Simulation summary

Q: What does r²SCAN give for RuMo₁₁Si₂₄ [P1]?
A: The volume of the unit cell is 478.1 Å³ and the number of formula units Z is 1.

Task: estimate the GGA-PBEsol result for Ta₃HfC₄ [P4/mmm].
Answer: volume of the unit cell (8 atoms) 89.71 Å³

Q: What does r²SCAN give for GaAu₂AlBa [I-4m2]?
A: The volume of the unit cell is 232.5 Å³ and the number of formula units Z is 2.

Q: What does r²SCAN give for HgCl2 [Pnma]?
A: The volume of the unit cell is 337.9 Å³ and the number of atoms in the cell is 12.

Q: What does LDA give for ordered Hf₀.₅Zr₀.₅I₂Cl [C2]?
A: The volume of the unit cell (16 atoms) is 515.8 Å³.

Task: estimate the WC result for ordered Ga₀.₅Al₀.₅P₀.₅Sb₀.₅ [P3m1].
Answer: volume of the unit cell (4 atoms) 98.43 Å³

Task: estimate the GGA-PBE result for Si2Ge [P63/mmc].
Answer: volume of the unit cell (6 atoms) 99.51 Å³

Q: What does LDA give for Zr₂PtS₃Se₃ [P3m1]?
A: The volume of the unit cell (9 atoms) is 190.0 Å³.

Task: estimate the r²SCAN result for KTlO2 [R-3m].
Answer: volume of the unit cell (hexagonal axes, Z = 3) 188.5 Å³

Q: What does r²SCAN give for GaOsNbCa [F-43m]?
A: The volume of the unit cell (16 atoms) is 271.1 Å³ and the volume per atom is 16.94 Å³.

Task: estimate the r²SCAN result for ZnPd₂MnSc₄ [R-3m].
Answer: volume of the unit cell (hexagonal axes, Z = 3) 417.0 Å³ and volume per atom 17.37 Å³

Task: estimate the r²SCAN result for Mn₃NaO₆ [P1].
Answer: volume of the unit cell 219.6 Å³ and number of formula units Z 2